monoclinic Ru2TaHfO8 [C2/m, no. 12]; PBEsol+DMFT; electronic specific-heat coefficient γ: 103.34 mJ/(mol K²)
TcPt3O6 [Cmmm], +1.5% biaxial strain in the (010) plane; PBEsol+DMFT; electronic specific-heat coefficient γ: 6.95 mJ/(mol K²)
hexagonal IrTi6S2 [P-62m, no. 189]; PBEsol+DMFT; electronic specific-heat coefficient γ: 15.903 mJ/(mol K²)
hexagonal vanadium ditelluride (VTe2) [P-6m2, no. 187], +1% biaxial strain parallel to (0001); PBEsol+DMFT; electronic specific-heat coefficient γ: 21.534 mJ/(mol K²)